Computed values

Calculations on Zr2N [R-3m, no. 166] with PET-OMat-S (machine-learned potential) yield a conventional cell volume (hexagonal axes) of 147.5 Å³, a number of atoms in the cell of 9 and a volume per atom of 16.39 Å³.
Calculations on Sc2FeAg [P4/mmm] with LDA yield a conventional cell volume (4 atoms) of 64.76 Å³ and a volume per atom of 16.19 Å³.
Calculations on K2CuSb [Cmcm, no. 63] with SOGGA yield a conventional cell volume of 499.2 Å³ and a number of atoms in the cell of 16.
With r2SCAN+D3(BJ), we obtain for TaSn3S2Se6 [P3m1, no. 156] a conventional cell volume (Z = 1) of 293.4 Å³.
Calculations on DyPd2Sn [Fm-3m, no. 225] with PBE yield a conventional cell volume of 313.4 Å³ and a number of atoms in the cell of 16.
Calculations on CsLiPbSe2 [C2/m, no. 12] with PBEsol yield a conventional cell volume (20 atoms) of 674.7 Å³.
With LDA, we obtain for layered perovskite Li2SrTa2O7 [I4/mmm, no. 139] a conventional cell volume of 271.9 Å³ and a number of atoms in the cell of 24.
Calculations on Ga7Te10 [R32] with PBE yield a conventional cell volume (hexagonal axes) of 3418 Å³, a number of formula units Z of 6 and a volume per atom of 33.51 Å³.